DFT results

The V_Sr defect in SrSi₇P₁₀ [P1, no. 1] (in the growth that favours it most) was studied in r²SCAN with HSE06 band edges (remark: further charges may be stable), where its formation energy with the Fermi level at midgap equals 2.02 eV.
Bi₂OSe₂ [Cmc2₁, no. 36] was studied in r²SCAN+rVV10, where its energy above the ground-state hull equals 70 meV per atom, its cohesive energy per atom equals 3.38 eV/atom, its density equals 8.03 g cm⁻³ and its formation energy E_f calculated with spin–orbit coupling (SOC) equals -0.574 eV/atom.
In₂GeSe [I-42d, no. 122] was studied in HSE06, where its theoretical energy band gap equals 0.49 eV.
CuCd2GaTe4 [I-42m] was studied in HSE06 + spin-orbit coupling, where its a-axis Seebeck coefficient α_a (undoped, T = 600 K) equals -600 μV K⁻¹, its a-axis Seebeck coefficient α_a (undoped, T = 900 K) equals -390 μV K⁻¹, its Seebeck coefficient S_c of the undoped material at 600 K equals -549 μV K⁻¹ and its Seebeck coefficient S_c of the undoped material at 900 K equals -306 μV K⁻¹.
amorphous Si93La7 oxynitride with 15% N was studied in HSE06 (remark: a learned potential made the glass), where its theoretical energy gap including band tails equals 4.732 eV.
C₆H₉NO₅S [P2₁, no. 4] was studied in r²SCAN+rVV10 shifted to the HSE06 gap, where its long-wavelength refractive index equals 1.69, its electronic part of the relative permittivity (ε_el) equals 2.86, its refractive index at a wavelength of 589 nm equals 1.72, its birefringence Δn at long wavelengths equals 0.214, its optical birefringence at 589 nm equals 0.238 and its Abbe's number equals 32.
Within r²SCAN with HSE06 band edges, In on Al's site in α-Al2O3 [R-3c] (in the growth that favours it most) is found to have a formation energy with the Fermi level at midgap of 1.56 eV.
Within r²SCAN with HSE06 band edges, the V_N defect in Cs(NH₃)NH₂ [Pnma, no. 62] (site 4c at 0.49 0.25 0.74, in equilibrium with the phases into which the crystal would decompose) (remark: further charges may be stable) is found to have a formation energy with the Fermi level at midgap of 0.10 eV.
The V_Se defect in AgGa₂AsSe₂ [I-4m2, no. 119] (in the growth that favours it most) was studied in r²SCAN+rVV10 with HSE06 band edges, where its formation energy with the Fermi level at midgap equals 1.68 eV.
ordered Ga₀.₆₂₅Sc₀.₃₇₅N [P3m1, no. 156] (on the lattice of Ga5Al3N8) was studied in r2SCAN, where its lowest zone-center optical phonon frequency (negative if imaginary) equals 26.39 cm-1, its average high-frequency dielectric constant equals 5.651, its long-wavelength index of refraction (isotropic average) equals 2.377 and its birefringence Δn (n_e − n_o) equals -0.011.
Within HSE06, the (001) surface of MgAl4O7 [C2/c] (ending in O over 2 O, from the bulk band edges) is found to have a surface electron affinity (EA) of 3.03 eV.
Within HSE06, the Co_Ti defect in beta-Al₂TiO₅ (remark: further charges may be stable) is found to have a (−/2−) level relative to the valence band maximum of 3.05 eV and a (−/2−) level's depth below the conduction band minimum of 1.70 eV.
Sn₅Se₄ [P2₁/c, no. 14] was studied in r²SCAN+rVV10, where its theoretical energy band gap equals 0.19 eV.
Within r2SCAN, Sc₂ZrNi₄Si₄ [Immm, no. 71] is found to have an elastic stiffness C44 of 105 GPa, an elastic stiffness C55 of 112 GPa and an elastic stiffness C66 of 120 GPa.
MgSc₂HfN₄ [P2/m, no. 10] was studied in PBEsol, where its electronic density of states near the Fermi level (within about 0.4 eV) equals 0.068 states/eV per atom.
SrCl₂(111) (Fm-3m)/Sr₃Sn₂O₇(100) (Cmcm) was studied in r²SCAN+rVV10 with HSE06 band edges, where its valence band step from the substrate to the film equals -1.82 eV and its conduction band step from the substrate to the film equals 0.693 eV.